Ba4Sr2Y3Sb3O18 [P1]
functional: diffusion Monte Carlo on cohesion (with LDA's fixed nodes, against r2SCAN)
DMC correction to the cohesive energy: 0.05 eV/atom